Simulation summary

MoVIr2 in P4/mmm by PET-OMat-S (machine-learned potential) → average volume per atom 14.4 Å³/atom
monoclinic Ta3MnLu12O28 in C2 by DFT (r2SCAN) → bulk modulus B0 158 GPa
monoclinic HgAs2S4 in C2/m by DFT (PBEsol) (remark: doubtful) → harmonic average of the effective mass of holes over crystal directions 0.623 m_e
triclinic K2Mg(H2P2O7)2·2H2O in P-1, mobile electrons by HSE06 + spin-orbit coupling → peak thermoelectric power factor per relaxation time at 300 K 3.0 ×10¹⁰ W/(m K² s), peak thermoelectric power factor per relaxation time at 600 K 8.4 ×10¹⁰ W/(m K² s), peak thermoelectric power factor per relaxation time at 900 K 15 ×10¹⁰ W/(m K² s)
orthorhombic Ga5PBi3Sb in Imm2 by WC → DOS within ~0.2 eV of EF 0.102 states/eV per atom
tetragonal LiKTe in P4/nmm by Boltzmann equation in r2SCAN → coherence fraction κC/(κP + κC) at 300 K from r2SCAN BTE calculations 2.84 %, r2SCAN Boltzmann-transport lattice thermal conductivity anisotropy (highest/lowest direction) at 300 K 1.94, lattice contribution to the thermal conductivity along the least conducting axis at 300 K, calculated by solving the BTE with the r²SCAN functional 1.46 W/m·K, mean relative phonon linewidth at 300 K (BTE, r2SCAN) 2.16 %, average lattice thermal conductivity at 300 K (r2SCAN) 2.37 W/m·K
orthorhombic Al3BSb4 in Amm2 by HSE12s → theoretical band gap 0.34 eV
monoclinic C13H8Cl2O in C2/c by r2SCAN+rVV10 → linear pressure coefficient of Eg -137 meV/GPa, theoretical V(dE_g/dV) 1.69 eV, theoretical aV (lowest direct gap) 1.72 eV, incompressibility K 12.3 GPa
orthorhombic Sc6BiS4 in Cmcm, (001) slab, BiSc termination above Sc and, on the other side, Sc termination above S by DFT (r2SCAN) → γ_avg 1.13 J/m2, directionally averaged mean tensile surface stress f 1.4 N/m
rhombohedral Sn2CaP2 in R-3m by r2SCAN+rVV10 → Vzz at the Ca nucleus 0.36 ×10²¹ V/m², EFG asymmetry parameter η at the Ca site 0.00, abs(CQ) for Ca 0.354 MHz, highest-frequency Ca NQR line 0.076 MHz, Vzz at the Sn nucleus -7.60 ×10²¹ V/m², EFG asymmetry parameter η at the Sn site 0.00
rhombohedral InDyBa3S6 in R-3c by r2SCAN+rVV10 shifted to the HSE06 gap → refractive index at 589 nm (E ⊥ c) 2.40, n (E ∥ c, λ = 589 nm) 2.51
La2AuZnGe2 in Pmm2 by DFT (r2SCAN) → average volume per atom 23.7 Å³/atom